Simulation summary

Task: estimate the r²SCAN with HSE06 band edges result for a vacancy on the gallium sublattice (VGa) in ordered GaAs₀.₇₅P₀.₂₅ in P-43m (at the defect's most favorable μ limit).
Answer: defect formation energy at the valence band maximum (q = -3) 4.95 eV

Task: estimate the r²SCAN with HSE06 band edges result for substitutional vanadium on the tin site in potassium orthostannate in P-1 (at the defect's most favorable μ limit) (remark: further charges may be stable; Its formation energy is below zero at every Fermi level, so either the crystal takes up this defect in bulk, or a competing phase that would limit it isn't listed).
Answer: defect formation energy at the valence band maximum (q = +1) -3.35 eV and defect formation energy at the valence band maximum (q = 0) -0.34 eV

Task: estimate the r²SCAN with HSE06 band edges result for substitutional cobalt on the gallium site (CoGa) in Ag₂AlGaO₄ in P-3m1 (atomic chemical potentials pinned by the products of host decomposition) (remark: further charges may be stable).
Answer: defect formation energy at the valence band maximum (q = 0) -0.07 eV and defect formation energy at the valence band maximum (q = -1) 2.67 eV

Task: estimate the r²SCAN with HSE06 band edges result for a vacancy on the oxygen sublattice (VO) in O₁₇P₆Sr₂ in P2₁ (2a site (0.46, 0.52, 0.56), most favorable growth conditions for the defect) (remark: further charges may be stable).
Answer: defect formation energy at the valence band maximum (q = +2) -4.10 eV, defect formation energy at the valence band maximum (q = +1) -0.84 eV and defect formation energy at the valence band maximum (q = 0) 1.11 eV

Q: What does r²SCAN with HSE06 band edges give for an interstitial arsenic atom (Asᵢ) in zinc-blende Ge₀.₅Si₀.₅ (at the defect's most favorable μ limit)?
A: The defect formation energy at the valence band maximum (q = 0) is 4.14 eV, the defect formation energy at the valence band maximum (q = -1) is 4.77 eV, the defect formation energy at the valence band maximum (q = -2) is 6.47 eV and the defect formation energy at the valence band maximum (q = -3) is 7.70 eV.

Task: estimate the r²SCAN with HSE06 band edges result for a nitrogen-on-arsenic antisite defect (NAs) in orthorhombic antiperovskite AsCa₃N (at the defect's most favorable μ limit).
Answer: defect formation energy at the valence band maximum (q = 0) 1.35 eV, defect formation energy at the valence band maximum (q = -1) 2.98 eV and defect formation energy at the valence band maximum (q = -2) 4.86 eV

Q: What does r²SCAN with HSE06 band edges give for substitutional chlorine on the oxygen site (ClO) in stannic sulfite in P2₁/c (site 4e, (x, y, z) = (0.09, 0.08, 0.75), μ limit with the lowest defect E_form)?
A: The defect formation energy at the valence band maximum (q = +1) is -0.35 eV, the defect formation energy at the valence band maximum (q = 0) is 1.77 eV and the defect formation energy at the valence band maximum (q = -1) is 5.33 eV.

Q: What does r²SCAN+rVV10 with HSE06 band edges give for Li on Cd's site in MgCdGe2As4 in I-4 (in the growth that favours it most)?
A: The defect formation energy at the valence band maximum (q = +1) is 1.86 eV, the defect formation energy at the valence band maximum (q = 0) is 1.10 eV and the defect formation energy at the valence band maximum (q = -1) is 1.12 eV.

Task: estimate the r²SCAN+rVV10 with HSE06 band edges result for substitutional silicon on the arsenic site (SiAs) in As₂BaGa₂ in P2₁/c (site 4e, (x, y, z) = (0.24, 0.68, 0.05), μ limit with the lowest defect E_form) (remark: further charges may be stable).
Answer: defect formation energy at the valence band maximum (q = -1) 1.41 eV

Q: What does r²SCAN+rVV10 with HSE06 band edges give for an aluminum-on-sulfur antisite defect (AlS) in Al₂Mg₂S₅ in P-3m1 (2d position, fractional coordinates 1/3, 2/3, 0.39, growth conditions that best promote this defect) (remark: further charges may be stable)?
A: The defect formation energy at the valence band maximum (q = +1) is 1.19 eV, the defect formation energy at the valence band maximum (q = -1) is 4.82 eV, the defect formation energy at the valence band maximum (q = -2) is 7.38 eV and the defect formation energy at the valence band maximum (q = -3) is 9.71 eV.

Q: What does r²SCAN+rVV10 with HSE06 band edges give for substitutional molybdenum on the antimony site (MoSb) in Cl₈CsH₂Sb in P-1 (atomic chemical potentials pinned by the products of host decomposition)?
A: The defect formation energy at the valence band maximum (q = +1) is -1.31 eV, the defect formation energy at the valence band maximum (q = 0) is -0.02 eV, the defect formation energy at the valence band maximum (q = -1) is 2.88 eV, the defect formation energy at the valence band maximum (q = -2) is 6.86 eV and the defect formation energy at the valence band maximum (q = -3) is 10.37 eV.

Task: estimate the r²SCAN with HSE06 band edges result for substitutional manganese on the magnesium site (MnMg) in ordered Mg₀.₅Cd₀.₅O in R-3m (at the defect's most favorable μ limit).
Answer: defect formation energy at the valence band maximum (q = +2) -4.40 eV, defect formation energy at the valence band maximum (q = +1) -2.30 eV and defect formation energy at the valence band maximum (q = 0) 0.23 eV

Q: What does r²SCAN+rVV10 with HSE06 band edges give for an interstitial hydrogen atom (Hᵢ) in AgGaSeTe in Cc (at the defect's most favorable μ limit)?
A: The defect formation energy at the valence band maximum (q = +1) is 1.06 eV and the defect formation energy at the valence band maximum (q = -1) is 2.67 eV.

Task: estimate the r²SCAN with HSE06 band edges result for substitutional carbon on the oxygen site (CO) in Mg₂O₈Pt₃ in C2/m (4i site, fractional coordinates 0.1, 0, 0.36, in equilibrium with the competing phases the host would decompose into) (remark: further charges may be stable).
Answer: defect formation energy at the valence band maximum (q = 0) 7.46 eV, defect formation energy at the valence band maximum (q = -1) 9.50 eV and defect formation energy at the valence band maximum (q = -2) 12.54 eV

Q: What does r²SCAN with HSE06 band edges give for substitutional fluorine on the sulfur site (FS) in AgDy₃GeS₇ in P6₃ (Wyckoff position 6c at (0.11, 0.28, 0.94), growth conditions giving the defect its lowest formation energy)?
A: The defect formation energy at the valence band maximum (q = +1) is -0.08 eV and the defect formation energy at the valence band maximum (q = -1) is 4.45 eV.

Task: estimate the r²SCAN+rVV10 with HSE06 band edges result for a vacancy on the barium sublattice (VBa) in BaIn₂Se₄ in Fddd (8b lattice site, (x, y, z) = (0.12, 0.12, 0.62), growth limit where this defect forms most easily).
Answer: defect formation energy at the valence band maximum (q = +4) 1.55 eV, defect formation energy at the valence band maximum (q = +2) 0.85 eV, defect formation energy at the valence band maximum (q = +1) 2.21 eV, defect formation energy at the valence band maximum (q = 0) 2.18 eV, defect formation energy at the valence band maximum (q = -1) 2.93 eV and defect formation energy at the valence band maximum (q = -2) 3.88 eV

Q: What does r²SCAN+rVV10 with HSE06 band edges give for interstitial H in PdGeO4 in C2/m (in equilibrium with the phases into which the crystal would decompose) (remark: further charges may be stable)?
A: The defect formation energy at the valence band maximum (q = +1) is -1.65 eV and the defect formation energy at the valence band maximum (q = 0) is 0.50 eV.

Q: What does r²SCAN+rVV10 with HSE06 band edges give for substitutional iodine on the selenium site (ISe) in SeTe in P1 (1a site (0.5, 0.23, 0.68), most favorable growth conditions for the defect)?
A: The defect formation energy at the valence band maximum (q = +1) is 1.03 eV and the defect formation energy at the valence band maximum (q = -1) is 2.71 eV.

Task: estimate the r²SCAN+rVV10 with HSE06 band edges result for substitutional lanthanum on the strontium site (LaSr) in Au₂S₂Sr in I4₁/amd (at the defect's most favorable μ limit) (remark: further charges may be stable).
Answer: defect formation energy at the valence band maximum (q = +1) -0.18 eV, defect formation energy at the valence band maximum (q = -1) 4.28 eV and defect formation energy at the valence band maximum (q = -2) 6.80 eV

Task: estimate the r²SCAN with HSE06 band edges result for substitutional tellurium on the arsenic site (Te_As) in AsRuV in F-43m (at the defect's most favorable μ limit) (remark: further charges may be stable).
Answer: defect formation energy at the valence band maximum (q = +1) 0.29 eV and defect formation energy at the valence band maximum (q = 0) 1.45 eV

Q: What does r²SCAN+rVV10 with HSE06 band edges give for a vacancy on the strontium sublattice (VSr) in rock-salt strontium sulphide (at the defect's most favorable μ limit)?
A: The defect formation energy at the valence band maximum (q = -2) is 4.97 eV.

Q: What does r²SCAN with HSE06 band edges give for a vacancy on the sulfur sublattice (VS) in ordered Mg₀.₇₅Zn₀.₂₅S in P-43m (at the defect's most favorable μ limit)?
A: The defect formation energy at the valence band maximum (q = +2) is -1.76 eV, the defect formation energy at the valence band maximum (q = +1) is 0.41 eV, the defect formation energy at the valence band maximum (q = 0) is 2.62 eV, the defect formation energy at the valence band maximum (q = -1) is 6.54 eV and the defect formation energy at the valence band maximum (q = -2) is 10.95 eV.

Q: What does r²SCAN with HSE06 band edges give for substitutional chlorine on the oxygen site (ClO) in tritin tetraoxide in P4₂/mbc (at (0.33, 0.83, 0.25), Wyckoff 8g, synthesis conditions most conducive to this defect) (remark: further charges may be stable)?
A: The defect formation energy at the valence band maximum (q = +1) is 0.24 eV, the defect formation energy at the valence band maximum (q = 0) is 2.19 eV and the defect formation energy at the valence band maximum (q = -1) is 3.73 eV.

Q: What does r²SCAN with HSE06 band edges give for substitutional oxygen on the phosphorus site (OP) in Ge₂P₂Sr in P4₂mc (at the defect's most favorable μ limit)?
A: The defect formation energy at the valence band maximum (q = +1) is 1.72 eV and the defect formation energy at the valence band maximum (q = -1) is 3.20 eV.